Formula & Symmetry & Case & Theory & Result \\
\hline
HgCd3S4 & Pmn21 & electrons & r2SCAN with spin–orbit coupling & peak thermoelectric power factor per relaxation time at 300 K 1.4 ×10¹⁰ W/(m K² s); peak thermoelectric power factor per relaxation time at 600 K 3.9 ×10¹⁰ W/(m K² s); peak thermoelectric power factor per relaxation time at 900 K 7.1 ×10¹⁰ W/(m K² s) \\
AgY$_2$LiTe$_4$ & P2/m & neutral Te vacancy, Te-rich chemical potentials & r2SCAN+rVV10 & formation energy 2.78 eV \\